First-principles data

Q: What does PET-MAD, by thermodynamic integration give for TaMo7Ge4Si12 (P4/mmm)?
A: The melting point by a universal potential is 1750 K, the heat of fusion by a universal potential is 1027 kJ/mol and the change of volume on melting by a universal potential is 14.3 %.

Task: estimate the PET-MAD, by thermodynamic integration result for Sc5Pd2Bi intermetallic (I4/mcm).
Answer: melting point by a universal potential 1207 K, heat of fusion by a universal potential 90.4 kJ/mol and change of volume on melting by a universal potential 2.1 %

Task: estimate the PET-OMat, by thermodynamic integration result for VTc (Pm-3m).
Answer: melting point by a universal potential 2154 K, heat of fusion by a universal potential 85.6 kJ/mol and change of volume on melting by a universal potential 6.3 %

Q: What does PET-OMat, by thermodynamic integration give for Sc2Rh (I4/mcm)?
A: The melting point by a universal potential is 977 K, the heat of fusion by a universal potential is 19.5 kJ/mol and the change of volume on melting by a universal potential is 0.6 %.